Simulation summary

Within r²SCAN, Ni12ZnSn3 (space group P4/mmm) is found to have a V/N of 12 Å^3/atom.
triclinic SrMgCo(PO₄)₂ (space group #2) was studied in r2SCAN+U, where its V/N equals 12 Å^3/atom.